Simulation summary

| compound | symmetry | functional | remark | result |
|---|---|---|---|---|
| SrV3O8 (strontium vanadium oxide) | P21/m, #11 | r²SCAN | - | cell volume V 308.8 Å³; number of formula units Z 2; volume per atom 12.87 Å³ |
| In3Ga2P5 (indium gallium phosphide) | P4/mmm, #123 | MS1 | - | cell volume V 207.2 Å³; number of formula units Z 1; volume per atom 20.72 Å³ |
| GdTiO2S | P4/mmm, #123 | PBE | - | unit cell volume (5 atoms) 74.40 Å³; volume per atom 14.88 Å³ |
| intermetallic CaNi5In | R-3m, #166 | r²SCAN | - | unit cell volume (hexagonal axes, Z = 6) 594.7 Å³; volume per atom 14.16 Å³ |
| L12 FePt3 | Pm-3m | PBEsol | not the ground state | volume of the conventional unit cell (4 atoms) 57.39 Å³ |
| Ba2La2SbAs | Cmcm, #63 | WC | - | cell volume 836.8 Å³; number of formula units Z 4 |
| KBiTi2O6 (potassium bismuth titanium oxide) | P4/mmm, #123 | PBEsol | - | volume of the conventional unit cell 117.6 Å³; number of atoms in the cell 10 |
| Cs6SrS4 (cesium strontium sulfide) | P63mc, #186 | r²SCAN | - | cell volume (22 atoms) 918.7 Å³; volume per atom 41.76 Å³ |